## SiNCl (Pmmn)
r2SCAN results
optical permittivity ε_opt: 3.26

## potassium aurate(III) (Pmmm)
r2SCAN results
optical permittivity ε_opt: 4.25

## monoclinic sodium hexafluoroscandate
r2SCAN results
optical permittivity ε_opt: 1.98
wavenumber of the softest optical phonon: 26 1/cm
frequency of the highest optical mode at the Γ point (LO–TO splitting included): 590 1/cm

## demicheleite-(I) (BiSI) (Pnma)
r2SCAN results
optical permittivity ε_opt: 8.66

## NaSrP (P6̄2m)
r2SCAN results
optical permittivity ε_opt: 6.71

## Sr₂O(CN₂) (R3̄m)
r2SCAN results
optical permittivity ε_opt: 3.25
lowest optical phonon frequency ω_opt(Γ): 75 1/cm
frequency of the highest optical mode at the Γ point (LO–TO splitting included): 2219 1/cm
mean wavenumber of the polar vibrational modes: 210 1/cm

## UNbVO8 (P-1)
r2SCAN results
optical permittivity ε_opt: 6.01

## Y₅As₂O₁₀(N₃) (C2/m)
r2SCAN results
optical permittivity ε_opt: 4.00

## CaPb₃F₈ (Pm3̄m)
r2SCAN results
optical permittivity ε_opt: 2.96
wavenumber of the softest optical phonon: 56 1/cm
highest vibrational frequency: 366 1/cm

## NaVMoO₆ (Cm)
r2SCAN results
optical permittivity ε_opt: 3.95
lowest optical phonon frequency ω_opt(Γ): 113 1/cm
frequency of the highest optical mode at the Γ point (LO–TO splitting included): 1028 1/cm
lowest polar transverse optical phonon frequency ωTO: 113 1/cm
static birefringence: 1.94

## CsHgScSe₃ (P2₁/m)
r2SCAN results
optical permittivity ε_opt: 6.32

## KBeScTe₃ (Cmcm)
r2SCAN results
optical permittivity ε_opt: 6.80
wavenumber of the softest optical phonon: 35 1/cm
frequency of the highest optical mode at the Γ point (LO–TO splitting included): 437 1/cm
largest principal refractive index: 2.84
largest principal value of Z*(Sc): 4.89 e